Calculated properties

1. Ba1 Co2 O8 P2 in R-3: r2SCAN+U and HSE06 high-frequency dielectric constant 3.07, phonon contribution to the static permittivity 6.41, refractive index (RI) 1.75, birefringence magnitude 0.038, reflectivity below the band gap 0.075, electronic polarisability 15.5 Å³ per formula unit
2. AsP3 in Cm: r2SCAN and r2SCAN+rVV10 high-frequency dielectric constant 9.29, phonon contribution to the static permittivity 0.03, refractive index (RI) 3.05, birefringence magnitude 0.931, reflectivity below the band gap 0.256, electronic polarisability 15.9 Å³ per formula unit